- GaBF₄ (No. 62): r2SCAN CV at 50 K 52.2 J/(mol K), CV at 100 K 71.4 J/(mol K), CV at 200 K 93.6 J/(mol K), CV at 298 K 109.8 J/(mol K), CV at 600 K 133.8 J/(mol K), CV at 1000 K 143.4 J/(mol K)
- FeIrCo₄ (No. 47): PBEsol+DMFT (remark: not the ground state) electronic specific-heat coefficient γ 51.690 mJ/(mol K²)
- TiNbSnC (No. 164): r2SCAN energy above the convex hull 6 meV per atom, energy of cohesion 6.14 eV/atom, Fermi-level density of states 0.45 per eV per atom, unrenormalized Sommerfeld coefficient γ0 4.20 mJ/(mol K²), volumetric mass density 7.32 g cm⁻³, formation enthalpy with spin-orbit coupling -0.639 eV/atom
- LaNiPdGe₂ (No. 119): r2SCAN energy above the convex hull 51 meV per atom, energy of cohesion 4.85 eV/atom, Fermi-level density of states 0.63 per eV per atom, unrenormalized Sommerfeld coefficient γ0 7.45 mJ/(mol K²), volumetric mass density 8.08 g cm⁻³
- LaPdCd (No. 189): r2SCAN energy above the convex hull 0.0 meV per atom, energy of cohesion 3.76 eV/atom, Fermi-level density of states 0.70 per eV per atom, unrenormalized Sommerfeld coefficient γ0 4.95 mJ/(mol K²), volumetric mass density 8.28 g cm⁻³
- MgZr₂Ni (No. 99): r2SCAN energy above the convex hull 100 meV per atom, energy of cohesion 4.58 eV/atom, Fermi-level density of states 0.68 per eV per atom, unrenormalized Sommerfeld coefficient γ0 6.40 mJ/(mol K²), volumetric mass density 5.73 g cm⁻³
- Ti₂GaGe (No. 11): r2SCAN energy above the convex hull 41 meV per atom, energy of cohesion 4.63 eV/atom, Fermi-level density of states 0.49 per eV per atom, unrenormalized Sommerfeld coefficient γ0 4.64 mJ/(mol K²), volumetric mass density 6.13 g cm⁻³
- alpha-Ti (P63/mmc), -1% uniaxial strain along [0001]: PBEsol+DMFT electronic specific-heat coefficient γ 2.586 mJ/(mol K²) [experimental value: unstrained Ti (α, A3, P63/mmc): Sommerfeld coefficient = 3.3 mJ/(mol K²)]
- Y₃Mg₂AgAu₃ (No. 38): r2SCAN energy above the convex hull 0.0 meV per atom, energy of cohesion 3.93 eV/atom, Fermi-level density of states 0.72 per eV per atom, unrenormalized Sommerfeld coefficient γ0 15.30 mJ/(mol K²), volumetric mass density 8.43 g cm⁻³, formation enthalpy with spin-orbit coupling -0.749 eV/atom
- TaMnFe₂C (No. 123): r2SCAN energy above the convex hull 326 meV per atom, energy of cohesion 5.58 eV/atom, Fermi-level density of states 0.40 per eV per atom, unrenormalized Sommerfeld coefficient γ0 4.75 mJ/(mol K²), volumetric mass density 10.67 g cm⁻³, formation enthalpy with spin-orbit coupling 0.049 eV/atom
- SrV2O(PO4)2 (Pnma): r²SCAN+U vibrational entropy at 50 K 17 J/(mol K), vibrational entropy at 100 K 60 J/(mol K), vibrational entropy at 200 K 155 J/(mol K), vibrational entropy at 298 K 239 J/(mol K), vibrational entropy at 600 K 430 J/(mol K), vibrational entropy at 1000 K 594 J/(mol K)
- La₅Y₃ (No. 123): r2SCAN energy above the convex hull 8 meV per atom, energy of cohesion 3.99 eV/atom, Fermi-level density of states 0.99 per eV per atom, unrenormalized Sommerfeld coefficient γ0 18.64 mJ/(mol K²), volumetric mass density 5.46 g cm⁻³
- TiTa₅NiPt (No. 25): PBEsol+DMFT electronic specific-heat coefficient γ 9.280 mJ/(mol K²)
- Ta₃Ni (No. 223), fixed Ta₃Pd cell: PBEsol+DMFT electronic specific-heat coefficient γ 8.492 mJ/(mol K²)
- Zn4MnTe5 (I-4): r²SCAN+rVV10 vibrational entropy at 50 K 69 J/(mol K), vibrational entropy at 100 K 170 J/(mol K), vibrational entropy at 200 K 316 J/(mol K), vibrational entropy at 298 K 410 J/(mol K), vibrational entropy at 600 K 581 J/(mol K), vibrational entropy at 1000 K 708 J/(mol K)
- VWAsP (No. 31): PBEsol+DMFT electronic specific-heat coefficient γ 7.028 mJ/(mol K²)
- La₂PdPt₄Si₃ (No. 115): r2SCAN energy above the convex hull 80 meV per atom, energy of cohesion 5.93 eV/atom, Fermi-level density of states 0.56 per eV per atom, unrenormalized Sommerfeld coefficient γ0 13.3 mJ/(mol K²), volumetric mass density 11.07 g cm⁻³, formation enthalpy with spin-orbit coupling -1.049 eV/atom
- rocksalt lanthanum monoselenide (LaSe) (No. 225): r²SCAN, harmonic phonon entropy at 298 K calculated with r2SCAN 81.6 J/(mol K), r2SCAN wavenumber of the highest optical mode at Γ excluding the non-analytical term 180 cm^-1, most negative vibrational frequency with the r2SCAN meta-GGA (0 if all frequencies are real) 0 cm^-1, r2SCAN-calculated lowest optical vibrational frequency at Γ (minus sign for imaginary modes) 180 cm^-1, mode-averaged phonon frequency ω_avg from the r2SCAN meta-GGA 121 cm^-1, r2SCAN ZPE 22.5 meV per atom [experimental value: standard entropy = 19.4 cal/(mol K) (298 K)]
- Ti3IrAl2C (Fd-3m): r2SCAN energy above the convex hull 0.0 meV per atom, energy of cohesion 6.05 eV/atom, Fermi-level density of states 0.57 per eV per atom, unrenormalized Sommerfeld coefficient γ0 9.45 mJ/(mol K²), volumetric mass density 6.90 g cm⁻³, formation enthalpy with spin-orbit coupling -0.911 eV/atom
- MnIr₄Al₅ (No. 123): PBEsol+DMFT electronic specific-heat coefficient γ 37.26 mJ/(mol K²)
- Cu2Cr3SnS8 (R-3m): r2SCAN vibrational entropy at 50 K 24 J/(mol K), vibrational entropy at 100 K 97 J/(mol K), vibrational entropy at 200 K 249 J/(mol K), vibrational entropy at 298 K 367 J/(mol K), vibrational entropy at 600 K 596 J/(mol K), vibrational entropy at 1000 K 771 J/(mol K)
- M'-terbium tantalate (TbTaO4): r2SCAN CV at 50 K 19.2 J/(mol K), CV at 100 K 49.2 J/(mol K), CV at 200 K 90.6 J/(mol K), CV at 298 K 113.4 J/(mol K), CV at 600 K 138.0 J/(mol K), CV at 1000 K 145.2 J/(mol K)
- FeIr2Rh (I-4m2): PBEsol+DMFT electronic specific-heat coefficient γ 42.52 mJ/(mol K²)
- C₁₂H₁₄N₄S₂ (No. 2): r²SCAN+rVV10 vibrational entropy at 50 K 45 J/(mol K), vibrational entropy at 100 K 115 J/(mol K), vibrational entropy at 200 K 227 J/(mol K), vibrational entropy at 298 K 323 J/(mol K), vibrational entropy at 600 K 592 J/(mol K), vibrational entropy at 1000 K 874 J/(mol K)
- RaAg₂GeS₄ (No. 23), element: Ge: r²SCAN+rVV10, harmonic, at constant volume r2SCAN harmonic phonon heat capacity at 298 K 184.8 J/(mol K)
- SrHfPd₂ (No. 123): PBEsol+DMFT electronic specific-heat coefficient γ 5.112 mJ/(mol K²)
- Ba₂LaMoO₆ (No. 14): r²SCAN+U vibrational entropy at 50 K 32 J/(mol K), vibrational entropy at 100 K 94 J/(mol K), vibrational entropy at 200 K 200 J/(mol K), vibrational entropy at 298 K 280 J/(mol K), vibrational entropy at 600 K 439 J/(mol K), vibrational entropy at 1000 K 563 J/(mol K)
- FeSn with Ni on 5 of 12 Fe sites: r2SCAN (remark: it fails the test of stability) relative formation volume ΔVf/V_elements -8.01 %, formation enthalpy -0.0593 eV/atom, energy above the convex hull of competing phases 0.060 eV/atom
- WFeRu₂ (No. 123): r2SCAN energy above the convex hull 104 meV per atom, energy of cohesion 6.24 eV/atom, Fermi-level density of states 0.68 per eV per atom, unrenormalized Sommerfeld coefficient γ0 6.44 mJ/(mol K²), volumetric mass density 13.39 g cm⁻³, formation enthalpy with spin-orbit coupling 0.075 eV/atom
- CuAuF₅ (No. 15): r²SCAN+rVV10 vibrational entropy at 50 K 25.2 J/(mol K), vibrational entropy at 100 K 63.7 J/(mol K), vibrational entropy at 200 K 132.3 J/(mol K), vibrational entropy at 298 K 185.5 J/(mol K), vibrational entropy at 600 K 295.4 J/(mol K), vibrational entropy at 1000 K 382.2 J/(mol K)
- Er₃Ni₂Ga₄ (No. 174): r²SCAN, harmonic r2SCAN ratio of the top to the bottom of the first phonon gap (1 if gapless) 1, r2SCAN ZPE 25.2 meV per atom, phonon entropy at 298 K calculated with r2SCAN 338.4 J/(mol K)
- FePdP (No. 129), (100) face, thickness t = 5.4 Å: PBEsol+DMFT electronic specific-heat coefficient γ 21.177 mJ/(mol K²)